Computed values

crystal  symmetry  functional  remark  mixing energy relative to SrZrN2 and MgZrN2 in the R-3m structure [meV/atom]
monoclinic SrMg2Zr3N6  C2/m  SCAN  doubtful: it includes the strain energy of another functional's geometry  93.97